First-principles data

- orthorhombic Mn₆O₁₆SSr₄ in Fmm2: PBE+U unit cell volume (108 atoms) 1722 Å³
- orthorhombic MoNbP₄Ta₂ in Pmm2: MACE-MPA-0 (machine-learned potential) volume of the unit cell (Z = 1) 120.2 Å³
- monoclinic Nb6C5 in C2/m: r²SCAN cell volume V 269.1 Å³, number of atoms in the cell 22
- cubic CuGaRh₂ in Fm-3m: r²SCAN unit cell volume (Z = 4) 209.1 Å³, volume per atom 13.07 Å³
- beta-Si₂Sr: optB88-vdW cell volume 275.1 Å³, number of atoms in the cell 12
- tetragonal NbO₄V in I-4m2: GGA-PBE volume of the conventional unit cell (Z = 2) 149.1 Å³
- tetragonal KMgRbSnTe₄ in P422: MACE-MPA-0 (machine-learned potential) conventional cell volume 610.2 Å³, number of atoms in the cell 16, volume per atom 38.14 Å³
- cubic LiMgSn in F-43m: DFT-LDA volume of the conventional unit cell (12 atoms) 244.5 Å³
- orthorhombic AlHfTi₂ in Cmcm: r²SCAN conventional cell volume 286.2 Å³, number of atoms in the cell 16
- orthorhombic ordered Mg₀.₂Hg₀.₄Zn₀.₄S in C222₁: PET-OMAD-S (machine-learned potential) volume of the unit cell (40 atoms) 886.7 Å³
- orthorhombic Be₂N₂OSi in Pmc2₁: r²SCAN unit-cell volume (Z = 4) 188.9 Å³
- trigonal Al₃₅N₃₆Nb in P3m1: r²SCAN unit cell volume 757.4 Å³, number of atoms in the cell 72
- Sc5Ga2N7 in C2/m: GGA-PBEsol conventional cell volume 301.0 Å³, number of formula units Z 2, volume per atom 10.75 Å³
- WPt3 in Pmmm: r²SCAN unit-cell volume (Z = 1) 60.92 Å³, volume per atom 15.23 Å³
- hexagonal AsBaNi in P-6m2: GGA-PBEsol cell volume V (3 atoms) 69.15 Å³
- tetragonal ordered ZnTe₀.₅Se₀.₅ in I-42d: r2SCAN+rVV10 conventional cell volume (16 atoms) 402.2 Å³
- tetragonal N₂YZr in P4/nmm: r²SCAN cell volume V (8 atoms) 105.9 Å³
- cubic perovskite O₃PbSn: GGA-PBEsol volume of the conventional unit cell (5 atoms) 69.28 Å³
- tetragonal Ni₄PdPt₃Sn₈ in I4mm: vdW-DF2 unit cell volume 693.6 Å³, number of formula units Z 2
- monoclinic CrO₂ in C2/m: r²SCAN conventional cell volume (Z = 10) 291.3 Å³
- rhombohedral Li₂Na₂OTe in R-3m: GGA-PBE unit cell volume (hexagonal axes) 379.2 Å³, number of formula units Z 3
- tetragonal AgBe₂GaS₄ in I-42m: r²SCAN conventional cell volume (16 atoms) 283.5 Å³, volume per atom 17.72 Å³
- cubic AlCoRuTi in F-43m: r²SCAN unit cell volume (16 atoms) 207.2 Å³
- CGeNb₂ MAX phase in P6₃/mmc: HSE volume of the unit cell 113.2 Å³, number of formula units Z 2
- orthorhombic ordered Ag₂Al₀.₅Ga₀.₅ in Pmc2₁: GGA-PBEsol conventional cell volume (12 atoms) 194.9 Å³
- galena (PbS) in Fm-3m: rev-vdW-DF2 unit cell volume (Z = 4) 212.4 Å³, volume per atom 26.55 Å³
- monoclinic BiSbTe₃ in P2/m: PBE+D3(BJ) cell volume V (Z = 2) 326.5 Å³
- W2Pd2AgAu in Imma: EAM (force field) unit cell volume 398.8 Å³, number of formula units Z 4
- orthorhombic HgMg₂Se₂Te₂Zn in Pmm2: PET-OMat-S (machine-learned potential) volume of the unit cell 241.8 Å³, number of formula units Z 1, volume per atom 30.23 Å³
- hexagonal PRe₃Si₂Zr₃ in P-62m: r²SCAN unit cell volume 142.1 Å³, number of atoms in the cell 9
- NbPdSi in P63/mmc: optB86b-vdW unit cell volume (6 atoms) 91.22 Å³, volume per atom 15.20 Å³
- monoclinic Co₃Cu₅Ni₆ in Cm: PET-OMat-S (machine-learned potential) unit-cell volume 312.2 Å³, number of formula units Z 2